Sc4GeCBi [P21/m], neutral Ge interstitial, 28-atom cell / HSE06 / density of states within about 0.4 eV of the Fermi level 0.346 states/eV per atom
Co2Al5 [P63/mmc], V substituting for Al (next to 6 Al and 6 Co), 1 in 20 / LDA / density of states within about 0.4 eV of the Fermi level 0.359 states/eV per atom
Ca2HfPt7P3 [I-4m2], neutral antisite P on the Pt sublattice (site 1 of 4), 26-atom cell / MVS / density of states within about 0.4 eV of the Fermi level 0.397 states/eV per atom
La2Te5 [Cmcm], neutral Te vacancy (site 2 of 5), 28-atom cell / rMS-RPBEl / density of states within about 0.4 eV of the Fermi level 0.291 states/eV per atom
Ba4Ca5 [I4/mmm] / HSE12 / density of states within about 0.4 eV of the Fermi level 1.093 states/eV per atom
SrPdAs [P63/mmc], Cd substitutional on Pd, 1 in 8 / HSE06 / density of states within about 0.4 eV of the Fermi level 0.248 states/eV per atom
NpSi3 [P4/mmm], neutral Si vacancy (site 1 of 2), 32-atom cell / PBEsol / density of states within about 0.4 eV of the Fermi level 1.242 states/eV per atom / net spin moment of the cell 0.000 μB / largest spin moment on one atom 2.437 μB
La6Sc3PdIr11Sb9 [C222] / HSE12s / density of states within about 0.4 eV of the Fermi level 0.443 states/eV per atom
YPd6Sb4 [P-6m2], neutral Sb vacancy (6-fold site), 33-atom cell / r²SCAN / density of states within about 0.4 eV of the Fermi level 0.457 states/eV per atom
Al6BiSbTe4 [P4/mmm], 1 + 1 superlattice / BLYP / density of states within about 0.4 eV of the Fermi level 0.356 states/eV per atom
Ir5Al7 [P3m1] / AM05 / density of states within about 0.4 eV of the Fermi level 0.514 states/eV per atom
ordered TaSi0.5Ge1.5 [Amm2] / LDA (VWN) / density of states within about 0.4 eV of the Fermi level 0.289 states/eV per atom
MgScRhPt [F-43m] / SG4 / density of states within about 0.4 eV of the Fermi level 0.498 states/eV per atom
ordered Hf0.5Zr0.5NiCuAl [P-3m1], 2 + 2 superlattice / PBEsol / density of states within about 0.4 eV of the Fermi level 0.508 states/eV per atom
Mg4IrRhSn2 [P-6m2], Ni substitutional on Rh, 1 in 4 / r2SCAN+rVV10 / density of states within about 0.4 eV of the Fermi level 0.314 states/eV per atom
Ca2Os2SiGeC [Cm] / LDA / density of states within about 0.4 eV of the Fermi level 0.360 states/eV per atom